1. rock-salt KBr: PET-OMAD-S (machine-learned potential) unit cell volume (Z = 4) 280.9 Å³, volume per atom 35.11 Å³
2. MgZrCo4 in F-43m: DFT (r2SCAN) (remark: doubtful) unit cell volume 323.9 Å³, number of formula units Z 4
3. InClF2 in P42/mnm: r2SCAN+rVV10 unit cell volume (16 atoms) 276.0 Å³
4. Y4TeS3 in P63/mmc: DFT (r2SCAN) unit cell volume 367.7 Å³, number of formula units Z 2
5. In2B5P3As4 in R3m: DFT (r2SCAN) (remark: doubtful: this method may have relaxed the cell to another structure than the given one) unit cell volume (hexagonal axes, Z = 3) 692.5 Å³
6. CaGaSiN in P4/nmm: DFT-PBEsol unit cell volume (Z = 2) 133.3 Å³, volume per atom 16.66 Å³
7. PbBiGaTe4 in I-4m2: DFT-PBEsol unit cell volume 463.6 Å³, number of atoms in the cell 14
8. MgZnSn2Sb4 in I-4: PET-OMAD-S (machine-learned potential) unit cell volume 1563 Å³, number of atoms in the cell 48, volume per atom 32.56 Å³
9. VPF in Cmmm: MACE-MPA-0 (machine-learned potential) (remark: not the ground state; doubtful: it relaxed to a cell whose proportions differ from the given one's by over 8%) unit cell volume 199.4 Å³, number of atoms in the cell 12
10. Pt7Au in Fm-3m: DFT (r2SCAN) unit cell volume (32 atoms) 497.6 Å³
11. La2YSn in P4/mmm: hybrid DFT (HSE06) unit cell volume (Z = 1) 123.7 Å³
12. Ti4Fe3Ir in P4/mmm: DFT (r2SCAN) (remark: doubtful) unit cell volume 108.9 Å³, number of atoms in the cell 8, volume per atom 13.61 Å³
13. LuCdIn2 in P4/mmm: DFT (r2SCAN) unit cell volume (4 atoms) 92.04 Å³
14. L12 PtAu3: DFT (r2SCAN) unit cell volume (Z = 1) 67.65 Å³
15. MgInBr2Cl in P4/mmm: DFT (r2SCAN) unit cell volume (5 atoms) 139.2 Å³, volume per atom 27.84 Å³
16. MoF4 in P63/m: r2SCAN+U+rVV10 unit cell volume 454.5 Å³, number of formula units Z 6
17. B1 GaN: MS2 unit cell volume 76.15 Å³, number of atoms in the cell 8
18. Ge3Sn2SiN8 in Pm: DFT-PBEsol unit cell volume 186.7 Å³, number of formula units Z 1, volume per atom 13.34 Å³
19. Ca2PdZn3Al4 in P-4m2: DFT (r2SCAN) unit cell volume 190.8 Å³, number of formula units Z 1
20. La2SnTe in C2/c: DFT (r2SCAN) unit cell volume 1135 Å³, number of formula units Z 8
21. Ba2ZrTiO6 in Fm-3m: DFT (LDA) unit cell volume 529.7 Å³, number of formula units Z 4
22. CsFe(SO4)2 in P-3: r2SCAN+U unit cell volume (Z = 1) 184.4 Å³
23. GaSe2 in P-1: r2SCAN+rVV10 unit cell volume 153.4 Å³, number of formula units Z 2
24. TiAl2 in Cmmm: DFT (r2SCAN) unit cell volume (Z = 4) 188.5 Å³